Computed values

Cs4S4V (No. 137)
functional: r2SCAN+rVV10 shifted to the HSE06 gap
calculated onset–gap separation (E_onset − E_gap): 0.17 eV
direct absorption coefficient at 589 nm: 8.5 per μm
η_max of an ideal 0.5 μm thick solar cell (direct transitions only): 8.0 %

CuLaTe2 (No. 10)
functional: r2SCAN+rVV10 shifted to the HSE06 gap
calculated onset–gap separation (E_onset − E_gap): 0.45 eV
E_onset (direct absorption, α = 10/μm): 1.95 eV
direct absorption coefficient at 589 nm: 15 per μm
η_max of an ideal 0.5 μm thick solar cell (direct transitions only): 19.5 %